First-principles data

Task: estimate the r²SCAN result for CoCrTa (space group Amm2, No. 38).
Answer: plasma frequency 2.29 eV, vF,rms 1.60 ×10⁵ m/s, ρ0 × λ 16.8 ×10⁻¹⁶ Ω m², minimum plasma energy ħω_p 2.21 eV, maximum Drude plasma frequency 2.34 eV and resistivity–mean free path product along the best axis 16.5 ×10⁻¹⁶ Ω m²

Task: estimate the r2SCAN+rVV10 result for HfInTe2 (space group R3m, No. 160).
Answer: plasma frequency 3.08 eV, vF,rms 4.80 ×10⁵ m/s, ρ0 × λ 26.8 ×10⁻¹⁶ Ω m², minimum plasma energy ħω_p 2.01 eV, maximum Drude plasma frequency 3.49 eV and resistivity–mean free path product along the best axis 21.1 ×10⁻¹⁶ Ω m²